DFT results

intermetallic MgPt$_6$Zn$_5$ (space group Immm) / DFT-r2SCAN / optical absorption per unit volume of a small spherical particle in water between 400 and 700 nm 20 μm²/μm³ / optical absorption per unit volume of a small spherical particle in water between 700 and 1350 nm 5.9 μm²/μm³
a-B$_{0.5}$Y$_{0.29}$Mg$_{0.12}$Ti$_{0.09}$O$_{1.485}$ / DFT-r2SCAN (remark: a learned potential made the glass) / static relative permittivity ε$_r$ 10.565